First-principles data

We ran r2SCAN+rVV10 on C21H15NO8 (P1, No. 1) and found that its electron effective mass mn* (density of states) is 7.3 m_0, its effective density of states for electrons at T = 300 K is 4.9e+20 per cm³, its spacing of the two lowest CBs is 0.06 eV, its effective mass of holes is 2.5 m_0, its hole DOS mass mdh is 4.8 m_0 and its NV (300 K) is 2.6e+20 per cm³.
When tantalum monoboride (111) covered by V6Si5 (110) is calculated with r2SCAN+rVV10, the work of separation W_sep is 4.78 J/m², the shortest nearest-neighbour distance across the interface is 2.10 Å and the contact potential difference V_CPD is 0.512 eV.
We ran r²SCAN on PdGeS (Pca21) (at 300 K) and found that its phonon thermal conductivity in the a direction inside one 100 nm grain is 8.4 W/(m·K), its single-grain lattice thermal conductivity κl (b axis, 100 nm grain) is 6.7 W/(m·K) and its intragrain lattice thermal conductivity along c for a grain size of 100 nm is 9.4 W/(m·K).
We ran r²SCAN on TiNb3V (P21/m, No. 11) and found that its Drude plasma frequency is 3.25 eV, its square root of the mean-square Fermi velocity is 2.55 ×10⁵ m/s, its interconnect figure of merit ρλ is 13.2 ×10⁻¹⁶ Ω m², its smallest principal plasma frequency is 2.93 eV, its maximum plasma energy ħω_p is 3.71 eV and its resistivity–mean free path product along the best axis is 10.9 ×10⁻¹⁶ Ω m².
We ran r²SCAN on Nb3V2Rh (Cmmm, No. 65) and found that its mean atomic volume is 15.7 Å³/atom.
When LiMg8Au6 (R-3) is calculated with r²SCAN, the K0 is 68 GPa.
We ran r²SCAN on La2RhZn3Ga4 (P-4m2, No. 115) and found that its main component Vzz of the EFG tensor at La is -3.29 ×10²¹ V/m², its quadrupole asymmetry parameter for lanthanum is 0.71, its absolute value of the nuclear quadrupole coupling constant of lanthanum is 16.4 MHz, its highest NQR transition frequency for La is 3.32 MHz, its main component Vzz of the EFG tensor at Rh is -2.30 ×10²¹ V/m² and its quadrupole asymmetry parameter for rhodium is 0.00.
When AuGeAs2 (I-42d) is calculated with r²SCAN, the Drude plasma frequency is 3.70 eV, the square root of the mean-square Fermi velocity is 5.75 ×10⁵ m/s and the interconnect figure of merit ρλ is 22.2 ×10⁻¹⁶ Ω m².
We ran r²SCAN on ScAuAl (P-62m, No. 189) and found that its abs. cross section per particle volume (small sphere in water, 400–700 nm) is 17 μm²/μm³ and its abs. cross section per particle volume (small sphere in water, 700–1350 nm) is 4.6 μm²/μm³.
When BaCaTe2 (P4/mmm) is calculated with r²SCAN, the mean atomic volume is 38.9 Å³/atom.
We ran r²SCAN on Sr4ZrN4 (P-1) and found that its rms vibrational amplitude of Sr in the a direction at 298 K is 0.095 Å, its Sr rms displacement from equilibrium along b, ⟨u_b²⟩^(1/2), at 298 K is 0.092 Å, its square root of the c-axis mean-square displacement (MSD) of Sr at 298 K is 0.096 Å, its rms vibrational amplitude of Zr in the a direction at 298 K is 0.070 Å, its Zr rms displacement from equilibrium along b, ⟨u_b²⟩^(1/2), at 298 K is 0.068 Å and its square root of the c-axis mean-square displacement (MSD) of Zr at 298 K is 0.072 Å.
We ran HSE06 on Bi2O2Te (I4/mmm, No. 139) and found that its computed minimum direct energy gap is 1.66 eV, its computed energy gap including spin-orbit interaction is 0.06 eV and its computed direct band gap with SOC is 1.03 eV.
We ran r²SCAN on WNi2Rh2 (C2/m, No. 12) and found that its saturation magnetization is 0.21 T and its spin polarization ratio at the Fermi level is -45 %.
When Mn2CoPo3 (Cmc21, No. 36) is calculated with r²SCAN, the enthalpy of formation is -0.03 eV/atom.
When Ba2TiTe4 (P21/m) is calculated with r2SCAN+rVV10, the formation energy relative to the convex hull is 36 meV atom⁻¹, the E_coh is 4.30 eV/atom, the mass per unit volume is 5.25 g/cm3 and the formation energy with SOC is -1.521 eV/atom.
When an As atom occupying a Se lattice site in LaSe2 (P21/c, No. 14) (Wyckoff position 4e (0.5, 0.68, 0.38), at the chemical potential limit most favorable to the defect) is calculated with r2SCAN+rVV10 with HSE06 band edges, the defect formation energy of the 0 charge state for EF at the valence band edge is 0.38 eV and the defect formation energy of the -1 charge state for EF at the valence band edge is 0.38 eV.